* Hf2Si3C5 (R3m): rev-vdW-DF2 unit cell volume (hexagonal axes) 375.8 Å³, number of formula units Z 3, volume per atom 12.53 Å³
* GeSSe (P3m1): r²SCAN+rVV10 unit-cell volume 64.12 Å³, number of formula units Z 1
* LiSr3OsO6 (C2): DFT (r2SCAN) unit cell volume 341.7 Å³, number of atoms in the cell 22
* CoFeMn<sub>2</sub>Ti<sub>2</sub>V<sub>2</sub> (P4mm): SevenNet-0 (machine-learned potential) unit-cell volume 99.12 Å³, number of atoms in the cell 8
* Cd<sub>2</sub>CuGaS<sub>4</sub> (Cm): hybrid DFT (HSE06) conventional cell volume 368.2 Å³, number of atoms in the cell 16
* β-NiZn (Pm-3m): DFT (LDA) unit cell volume (2 atoms) 22.05 Å³
* Ti<sub>3</sub>W (Immm): r²SCAN+D3(BJ)-ATM volume of the conventional unit cell (8 atoms) 132.1 Å³
* O<sub>4</sub>VW (Cmmm): DFT (PBE) cell volume V 130.6 Å³, number of formula units Z 2
* CNNbV (P-6m2): WC unit cell volume 46.22 Å³, number of formula units Z 1
* h-scandium nitride (P6<sub>3</sub>/mmc): LAK unit-cell volume 55.23 Å³, number of atoms in the cell 4, volume per atom 13.81 Å³
* Co<sub>4</sub>FeZn<sub>3</sub> (P4/mmm): MACE-MPA-0 (machine-learned potential) cell volume V (Z = 1) 95.90 Å³
* GeKNaO<sub>5</sub>Ti (Cmme): DFT (r2SCAN) unit cell volume 501.1 Å³, number of atoms in the cell 36
* Ge3Si (P-6m2): DFT (PBE) conventional cell volume 184.5 Å³, number of atoms in the cell 8, volume per atom 23.06 Å³
* CaAlSbO (P63mc): DFT (r2SCAN) cell volume V (Z = 2) 173.5 Å³, volume per atom 21.69 Å³
* CInTiV (P-6m2): hybrid DFT (HSE06) cell volume 111.9 Å³, number of formula units Z 2, volume per atom 13.99 Å³
* fcc platinum: DFT (PBE) unit cell volume 62.62 Å³, number of atoms in the cell 4
* Ga2Al2PSb2As (C2): DFT (PBEsol) unit cell volume (16 atoms) 398.0 Å³, volume per atom 24.88 Å³
* Sc<sub>3</sub>Si<sub>3</sub>V<sub>2</sub> (P6<sub>3</sub>/mcm): DFT (PBE) volume of the unit cell 262.1 Å³, number of formula units Z 2
* VTe5 (Cmcm): BEEF-vdW volume of the conventional unit cell (24 atoms) 808.4 Å³
* chalcopyrite magnesium silicon nitride: DFT (LDA) unit cell volume (Z = 4) 166.3 Å³
* AlGaLa (P6<sub>3</sub>/mmc): DFT (r2SCAN) cell volume V 148.4 Å³, number of formula units Z 2
* AlGaP<sub>2</sub> (C2/m): PBEsol+D3 unit cell volume 329.5 Å³, number of atoms in the cell 16
* CaGeSr (Pnma): hybrid DFT (HSE06) unit cell volume (12 atoms) 370.8 Å³, volume per atom 30.90 Å³
* BiGe<sub>4</sub>P<sub>15</sub>Si<sub>4</sub>Zn<sub>8</sub> (P1): r²SCANh volume of the unit cell (32 atoms) 637.8 Å³